First-principles data

We ran r2SCAN on Fe2Al5 (10-10) [P6_3/mmc] and found that its γ_surf is 1.66 J/m^2.

We ran r2SCAN on the (310) surface of Sc2InS4 [Fd-3m] and found that its γ_surf is 0.47 J/m^2.

We ran r2SCAN on Sr2Zn3O5 (001) [Immm] and found that its γ_surf is 1.04 J/m^2.

When Co3NiAlSi3 (011) [Pm] is calculated with r2SCAN, the γ_surf is 1.90 J/m^2.

We ran PBEsol on Ta3Mo2Fe (110) [P4/mmm] (4.5 Å thin film) and found that its γ_surf is 2.86 J/m^2.

We ran r2SCAN on Ti2O3 (001) [Immm] and found that its γ_surf is 1.27 J/m^2.

When Dy6Ga3Sn7 (10-11) [P-6] is calculated with r2SCAN, the γ_surf is 0.92 J/m^2.

When KHgSb (10-11) [P6_3/mmc] is calculated with r2SCAN (remark: perhaps lowered by a distortion), the γ_surf is 0.31 J/m^2.

When sulvanite Cu3NbTe4 (100) is calculated with r²SCAN+rVV10, the γ_surf is 0.56 J/m^2.

When Ti2Si (010) [Immm] is calculated with r2SCAN, the γ_surf is 1.95 J/m^2.

We ran r²SCAN+rVV10 on ScZr2NbFe8 (10-10) [P3m1] and found that its γ_surf is 2.55 J/m^2.

When TbRu2P (011) [Pnma] is calculated with r2SCAN, the γ_surf is 1.67 J/m^2.

When beta′-AuZn (111) is calculated with r2SCAN, the γ_surf is 0.95 J/m^2.

When NiZnAl4 (101) [P4/mcc] (spin-restricted) is calculated with r2SCAN, the γ_surf is 1.24 J/m^2.

When Bi12RuO20 (211) [I23] is calculated with r2SCAN (remark: may be polar), the γ_surf is 0.52 J/m^2.

We ran r2SCAN on Zr2Ru5Si3 (131) [Cmc2_1] and found that its γ_surf is 2.36 J/m^2.

When Te2O5 (102) [P2_1] is calculated with r2SCAN, the γ_surf is 0.75 J/m^2.

When the (20-21) surface of Nb2AlC MAX phase [P63/mmc] is calculated with PBEsol, the γ_surf is 2.48 J/m^2.

We ran PBEsol on CuGe2As3 (101) [Cc] and found that its γ_surf is 0.68 J/m^2.

We ran r2SCAN on ZrRuTe (331) [F-43m] (remark: may be polar) and found that its γ_surf is 1.57 J/m^2.

When the (114) surface of TiIn2 [I41/amd] is calculated with r2SCAN, the γ_surf is 0.85 J/m^2.

We ran r²SCAN+rVV10 on SrMg5P4 (10-11) [P-3m1] and found that its γ_surf is 0.86 J/m^2.

We ran r2SCAN on Sc2SeS2 (011) [Immm] and found that its γ_surf is 0.41 J/m^2.

When Mg3V2O8 (130) [Cmce] (terminated by O (out of MgO2), with MgO (out of MgVO), a half-occupied layer of O, V (out of MgVO), O, MgO (out of MgO2) and O beneath) is calculated with r2SCAN, the γ_surf is 0.94 J/m^2.

We ran r²SCAN+U+rVV10 on the (100) surface of Ni2GeO4 [Fd-3m] (remark: may be polar) and found that its γ_surf is 1.94 J/m^2.

When Tl2CdSnS4 (100) [I-42m] is calculated with r²SCAN+rVV10, the γ_surf is 0.35 J/m^2.

When Sc2TeS2 (011) [Immm] is calculated with r²SCAN+rVV10, the γ_surf is 0.51 J/m^2.

When ordered In0.5Al0.5Bi (101) [I-42d] (terminated by a half-occupied layer of Bi, with In beneath) is calculated with r²SCAN+rVV10, the γ_surf is 0.57 J/m^2.

We ran r²SCAN+rVV10 on LiZr3Co3SnBi2 (0001) [P3m1] (spin-restricted) (remark: may be polar) and found that its γ_surf is 1.78 J/m^2.

We ran r2SCAN on Ba2S3 (110) [I4_1md] and found that its γ_surf is 0.45 J/m^2.

When alpha-Ta2C (0001) [P-3m1] is calculated with r2SCAN, the γ_surf is 3.13 J/m^2.

When the (001) surface of Ag2HgSiSe2S2 [C2] is calculated with r2SCAN, the γ_surf is 0.29 J/m^2.